Calculated properties

r2SCAN+U predicts that Rh₂FeO₆ [P3̄1m] has a bulk modulus B of 190 GPa.

r²SCAN predicts that Ga₄Ni₄La₃ [I4̄3m] has a bulk modulus B of 96 GPa.